Simulation summary

Sc6Fe2Sn intermetallic (space group Immm)
functional: r2SCAN
spontaneous magnetization: 0.091 T
P(EF): -6 %

Li4RhO4 (lithium rhodium oxide) (space group P-1)
functional: r2SCAN
spontaneous magnetization: 0.13 T

Ba8NiAu2 intermetallic (space group C2/m)
functional: r2SCAN
spontaneous magnetization: 0.002 T
P(EF): -10 %

Sc4TiCu5 (space group P4/mmm)
functional: r2SCAN
spontaneous magnetization: 0.085 T
P(EF): 7 %

Sr2MnSbSe5 (space group Cmc21)
functional: r2SCAN+rVV10
spontaneous magnetization: 0.20 T
P(EF): 71 %

W2O4(PO4) (space group P212121)
functional: r2SCAN+U
spontaneous magnetization: 0.076 T
P(EF): 100 %

Cs4NaU3O12 (cesium sodium uranium oxide) (space group Im-3m)
functional: r2SCAN
spontaneous magnetization: 0.033 T
P(EF): -95 %

BaCuMnSe3 (barium copper manganese selenide) (space group P21/m)
functional: r2SCAN
spontaneous magnetization: 0.32 T
P(EF): 91 %

LuFe4Ge2 (lutetium iron germanide) (space group P42/mnm)
functional: r2SCAN
spontaneous magnetization: 1.11 T
P(EF): -32 %

K3Ba2WO6 (potassium barium tungsten oxide) (space group P-1)
functional: r2SCAN+U
spontaneous magnetization: 0.054 T

MoCoPt6 intermetallic (space group C2/m)
functional: r2SCAN
spontaneous magnetization: 0.23 T
P(EF): 4 %

BaCuHgF6 (space group C2)
functional: r2SCAN+U
spontaneous magnetization: 0.077 T

MnGaAm2O6 (manganese gallium americium oxide) (space group P21/c)
functional: r2SCAN+U
spontaneous magnetization: 0.79 T

Y4ZnAl3 intermetallic (space group Imm2)
functional: r2SCAN
spontaneous magnetization: 0.067 T
P(EF): 34 %

Rb3Ca2PuO6 (rubidium calcium plutonium oxide) (space group C2/m)
functional: r2SCAN+U
spontaneous magnetization: 0.17 T

CoNiGa2 intermetallic (space group Cmcm)
functional: r2SCAN
spontaneous magnetization: 0.32 T
P(EF): 24 %

Fe3W4N8 (iron tungsten nitride) (space group C2/m)
functional: r2SCAN
spontaneous magnetization: 0.30 T
P(EF): -64 %

C6H10Br2Cl2CuN8 (space group P21/c)
functional: r2SCAN+rVV10
spontaneous magnetization: 0.035 T

RuZn4 intermetallic (space group I4/m)
functional: r2SCAN
spontaneous magnetization: 0.025 T
P(EF): 44 %

CsAg2HgF8 (cesium silver mercury fluoride) (space group P-1)
functional: r2SCAN
spontaneous magnetization: 0.055 T
P(EF): 100 %

C26H36CoN2O14 (space group P-1)
functional: r2SCAN+rVV10
spontaneous magnetization: 0.052 T

Rb4CrNp3S8 (space group R-3m)
functional: r2SCAN+rVV10
spontaneous magnetization: 0.41 T
P(EF): 100 %

Sc10Al3Sb3 (scandium aluminum antimonide) (space group P-62m)
functional: r2SCAN
spontaneous magnetization: 0.028 T
P(EF): -11 %

Ta8O13(SO4)8 (space group R-3)
functional: r2SCAN
spontaneous magnetization: 0.028 T

BaYNb6Cl18 (barium yttrium niobium chloride) (space group R3)
functional: r2SCAN
spontaneous magnetization: 0.018 T

Ag2CrH2F8 (space group C2/m)
functional: r2SCAN+U
spontaneous magnetization: 0.16 T
P(EF): 100 %

Mn2NiAl intermetallic (space group I-4m2)
functional: r2SCAN
spontaneous magnetization: 0.20 T
P(EF): 15 %

LaHgTc2O8 (lanthanum mercury technetium oxide) (space group P-3m1)
functional: r2SCAN+rVV10
spontaneous magnetization: 0.046 T
P(EF): 97 %

Ba3Y2TcO9 (barium yttrium technetium oxide) (space group P-3m1)
functional: r2SCAN
spontaneous magnetization: 0.051 T
P(EF): 100 %

KTcH2F8 (space group P-1)
functional: r2SCAN+rVV10
spontaneous magnetization: 0.15 T

Ba3Pu2MoO9 (barium plutonium molybdenum oxide) (space group Pc)
functional: r2SCAN+U
spontaneous magnetization: 0.29 T

Co2Pd2Pt3 intermetallic (space group C2/m)
functional: r2SCAN
spontaneous magnetization: 0.69 T
P(EF): -50 %